{"compound": "hexagonal MnSb (10-12) surface", "system": "slab: large", "method": "r²SCAN", "adsorption energy E_ads of H at the r2SCAN level [eV]": -0.06, "r2SCAN-calculated adsorption energy E_ads for CO [eV]": -0.60, "E_ads(H) − E_ads(CO) (r²SCAN) [eV]": 0.54}
{"compound": "MgZr2Cu", "space_group": "P4mm", "system": "(001) surface", "method": "r²SCAN", "adsorption energy E_ads of H at the r2SCAN level [eV]": -0.487}
{"compound": "orthorhombic intermetallic Pt2Cu (210) surface", "space_group": "Pnma, orthorhombic", "system": "slab: large", "method": "r²SCAN", "adsorption energy E_ads of H at the r2SCAN level [eV]": -0.66, "r2SCAN-calculated adsorption energy E_ads for OOH [eV]": 3.60, "E_ads(H) − E_ads(OOH) (r²SCAN) [eV]": -4.26}
{"compound": "monoclinic Ca2Zr4C3O3 (001) surface", "space_group": "P21/m, monoclinic", "system": "slab: large", "method": "r²SCAN", "adsorption energy E_ads of H at the r2SCAN level [eV]": -0.29}